First-principles data

At the r²SCAN+U+rVV10 shifted to the HSE06 gap level, Cl6MnSbTl (P312) shows a n_o(589 nm) of 2.09 and an index of refraction for c-polarized light (589 nm) of 2.06.